AgNi3Mg4Sb4 [No. 215] by DFT (PBEsol) → mean linear thermal expansion coefficient at 300 K 13.86 10⁻⁶/K, mean Grüneisen parameter at 300 K 1.726, heat capacity at constant pressure at 300 K 290.9 J/(mol K), entropy at 298.15 K 398.6 J/(mol K)
ThN2H2 [No. 11] by r2SCAN+rVV10, harmonic, at constant volume → harmonic heat capacity at 298 K by r2SCAN 78.5 J/(mol K)
AlBN2 [R3m] by PET-OMAD-S (machine-learned potential) → lowest optical phonon at the zone centre (negative if imaginary) 305.1 cm⁻¹, mean linear thermal expansion coefficient at 300 K 4.737 10⁻⁶/K, thermal expansion coefficient across the c axis at 300 K 7.462 10⁻⁶/K, thermal expansion coefficient along the c axis at 300 K -0.713 10⁻⁶/K, mean Grüneisen parameter at 300 K 1.317, heat capacity at constant pressure at 300 K 53.04 J/(mol K)
Ti5Si3C [P63/mcm] by a learned potential, quasi-harmonic to first order, at constant pressure, on a structure that the potential relaxed and DFT didn't → heat capacity at constant pressure at 300 K by a learned potential 189.0 J/(mol K)